DFT results

## Ag$_{3}$RbSeS in C2/m, #12
DFT-r2SCAN results
nearest-neighbour Ag–S distance: 2.50 Å
nearest-neighbour Ag–Se distance: 2.63 Å
nearest-neighbour Rb–S distance: 3.42 Å